First-principles data

## elpasolite Cs2NaBiF6 in Fm-3m, element: F
r2SCAN, harmonic results
ratio of the lowest phonon gap's upper edge to its lower (1 if there is no gap) by r2SCAN: 1.15
zero-point energy by r2SCAN: 29.2 meV per atom
vibrational entropy at 298 K by r2SCAN: 385 J/(mol K)
mean frequency of F's phonons by r2SCAN: 191 cm⁻¹
mean force constant of F by r2SCAN: 56 N/m
root-mean-square displacement of F along one axis at 0 K by r2SCAN: 0.0815 Å

## tetragonal SnBaP in P4/nmm
r2SCAN+rVV10 results
energy above hull: 26 meV/atom
cohesive energy: 3.96 eV/atom
states at Fermi level: 0.34 per eV per atom
unenhanced Sommerfeld coefficient: 2.43 mJ/(mol K²)
density: 4.94 g/cm³
formation energy with spin-orbit coupling: -0.877 eV/atom

## monoclinic Ga5InAg6 in C2/m
DFT-r2SCAN results
energy above hull: 70 meV/atom
cohesive energy: 2.77 eV/atom
states at Fermi level: 0.31 per eV per atom
unenhanced Sommerfeld coefficient: 8.9 mJ/(mol K²)
density: 8.67 g/cm³

## cubic Cu5La in F-43m
DFT-r2SCAN results
energy above hull: 50 meV/atom
cohesive energy: 3.99 eV/atom
states at Fermi level: 0.40 per eV per atom
unenhanced Sommerfeld coefficient: 5.64 mJ/(mol K²)
density: 8.32 g/cm³
measured: Cu5La (Haucke compound, P6/mmm): Sommerfeld coefficient 14.4 mJ/(mol K²) (polycrystal, low-temperature calorimetry)